Calculated properties

Within DFT (r2SCAN), LaMnN2 [Pmmn] is found to have a magnetic moment of 0.00 μB per atom.